Simulation summary

r2SCAN with hybrid band edges predicts that amorphous Si0.8Ti0.2O1.71N0.19 on GaN (remark: a learned potential made the glass; this method failed a lab check: barrier for electrons) has an electron injection barrier of 2.518 eV. r2SCAN+rVV10 predicts that ordered Mg0.25Hg0.75Te (P-43m) has an energy above hull (E_hull) of 13 meV atom⁻¹, a cohesive energy of 2.12 eV/atom, a calculated density of 6.86 g cm⁻³ and a formation energy with SOC of -0.375 eV/atom.